{"compound": "orthorhombic BaClF", "space_group": "Pnma", "method": "r2SCAN", "unit cell volume (12 atoms) [Å³]": 271.8}
{"compound": "α-AlLiO2", "method": "r2SCAN", "unit cell volume (hexagonal axes, 12 atoms) [Å³]": 95.88}